Calculated properties

orthorhombic Rb$_2$CrF$_8$ (space group Pnma, orthorhombic) | r²SCAN+rVV10 | magnetic moment: 0.00 μB per formula unit
Sr$_2$CrWO$_6$ double perovskite (space group I4/m, tetragonal) | r²SCAN+U+rVV10 | total spin moment: 0.00 μB per formula unit
MnFe4Pt2Co3 (space group Pm) | DFT (PBE) (remark: another spin order may be lower) | magnetic moment per formula unit: 20.43 μB
rhombohedral Sc$_3$CrO$_6$ (space group R$\bar{3}$, rhombohedral) | revPBE (remark: in its own antiferromagnetic order) | total magnetic moment per formula unit: 0.00 μB
trigonal VInSbF$_6$ (space group P3, trigonal) | rVV10 | net moment: 3.00 μB/formula unit
rhombohedral FeCo$_2$Ir$_2$ (space group R$\bar{3}$m, rhombohedral) | DFT (r2SCAN) | net moment per formula unit: 0.89 μB
hexagonal CoIn (space group P6/mmm, hexagonal) | DFT (r2SCAN) | total spin moment: 1.61 μB/formula unit
Fe2MnB2 (space group P4/mbm) | DFT-LDA | net moment: 3.68 μB per formula unit